DFT results

Ca2SiGeO6 (Fm-3m) | rigid-ion Morse (force field) | unit-cell volume 403.2 Å³ | number of formula units Z 4 | volume per atom 10.08 Å³
Ta2TiC3 (P-3m1) | r2SCAN meta-GGA | unit-cell volume (6 atoms) 64.85 Å³ | volume per atom 10.81 Å³
monoclinic AlNbO4 (C2/m) | DFT (PBEsol) | unit-cell volume (Z = 4) 281.9 Å³
CaPt4B (P6/mmm) | r2SCAN meta-GGA | unit-cell volume (12 atoms) 194.5 Å³ | volume per atom 16.21 Å³
CsKClI (R3m) | DFT (PBEsol) | unit-cell volume (hexagonal axes) 500.5 Å³ | number of atoms in the cell 12
Pt6InGe (Fmmm) | DFT (PBEsol) | unit-cell volume 497.6 Å³ | number of atoms in the cell 32
Sr3AuIn3Ge2 (P-62m) | r2SCAN meta-GGA | unit-cell volume 234.9 Å³ | number of atoms in the cell 9
SnNbAsO6 (P312) | DFT (PBEsol) | unit-cell volume 105.9 Å³ | number of formula units Z 1
AlB3As4 (P-43m) | PET-OMAD-S (machine-learned potential) | unit-cell volume (8 atoms) 127.2 Å³
Zr6GaTe2 (P-62m) | r2SCAN meta-GGA | unit-cell volume 197.1 Å³ | number of atoms in the cell 9
ZrNi15Sb4 (P4/mmm) | r2SCAN meta-GGA | unit-cell volume 252.8 Å³ | number of atoms in the cell 20
RbVNiO6 (Imma) | PET-OMat-S (machine-learned potential) | unit-cell volume 478.0 Å³ | number of formula units Z 4
Si (P-62m) | r2SCAN meta-GGA | unit-cell volume 125.7 Å³ | number of atoms in the cell 9 | volume per atom 13.97 Å³
Na5Am3O8 (R-3m) | r2SCAN meta-GGA | unit-cell volume (hexagonal axes) 676.8 Å³ | number of formula units Z 3 | volume per atom 14.10 Å³
GaAlNP (P3m1) | DFT (PBE) | unit-cell volume 61.81 Å³ | number of atoms in the cell 4
FeCo3Pd4Ni6 (Pm) | SevenNet-l3i5 (machine-learned potential) | unit-cell volume 176.3 Å³ | number of formula units Z 1
Ti4NbMo3Fe4 (P2/m) | MACE-MPA-0 (machine-learned potential) | unit-cell volume 180.1 Å³ | number of atoms in the cell 12 | volume per atom 15.01 Å³
CdCr3Mn4O12 (R-3) | PBE+U | unit-cell volume (hexagonal axes) 629.4 Å³ | number of atoms in the cell 60
CuGe2SnTe5 (P3m1) | optB88-vdW | unit-cell volume (Z = 1) 263.8 Å³
MgIn6Ga8 (R-3) | r2SCAN meta-GGA | unit-cell volume (hexagonal axes, Z = 3) 978.3 Å³ | volume per atom 21.74 Å³
Sr2Ca2SbBiO (I4mm) | MACE-MPA-0 (machine-learned potential) | unit-cell volume (Z = 2) 404.8 Å³
simple cubic Sn | AM05 | unit-cell volume (1 atom) 27.89 Å³
AgCu2AsO4 (P1) | r2SCAN+rVV10 | unit-cell volume 979.2 Å³ | number of atoms in the cell 80
TaMo2N3 (Amm2) | PET-OMAD-S (machine-learned potential) | unit-cell volume (12 atoms) 121.8 Å³